Computed values

- TlMg3In5Te12 (space group No. 82): r2SCAN+rVV10 volume of the conventional unit cell 1481 Å³, number of formula units Z 2
- beta-NaFeO2-type ZnGeN2: DFT-r2SCAN unit cell volume (16 atoms) 182.2 Å³, volume per atom 11.39 Å³
- Ag2Sc2Te3Se (space group Pc): DFT-HSE06 unit cell volume 522.5 Å³, number of atoms in the cell 16, volume per atom 32.65 Å³
- NbCuCo (space group No. 194): r2SCAN+rVV10 cell volume V 78.41 Å³, number of atoms in the cell 6
- SrO (space group No. 194): r2SCAN+rVV10 unit cell volume 135.0 Å³, number of formula units Z 4
- Cu2BeSnS4 (space group No. 82): r2SCAN+rVV10 volume of the unit cell 290.6 Å³, number of atoms in the cell 16
- CsAgAu2Se2 (space group No. 12): optB88-vdW (remark: doubtful: it relaxed to a cell whose proportions differ from the given one's by over 8%) unit cell volume 375.0 Å³, number of atoms in the cell 12
- InGaBSb3 (space group No. 8): DFT-PBE cell volume V 660.5 Å³, number of formula units Z 4, volume per atom 27.52 Å³
- Co6TiSiGe5 (space group No. 183): PET-OMat-S (machine-learned potential) unit cell volume (13 atoms) 166.2 Å³
- Cd2STe (space group I-42d): DFT-r2SCAN cell volume V (16 atoms) 479.4 Å³
- Ba3Lu2O7 (space group No. 139): DFT-r2SCAN unit cell volume 400.6 Å³, number of atoms in the cell 24
- Zr5Ga3 (space group I4/mcm): DFT-PBE cell volume V 650.6 Å³, number of formula units Z 4, volume per atom 20.33 Å³
- Sc2Te (space group P4/nmm): DFT-PBEsol cell volume 146.9 Å³, number of formula units Z 2
- Sr4Al5 (space group No. 164): DFT-r2SCAN cell volume V (9 atoms) 258.1 Å³, volume per atom 28.68 Å³
- Nb2V3Sb4 (space group C2/m): DFT-r2SCAN volume of the conventional unit cell 364.7 Å³, number of atoms in the cell 18, volume per atom 20.26 Å³
- Al3SbAs2 (space group No. 63): OFR2 unit cell volume (24 atoms) 472.7 Å³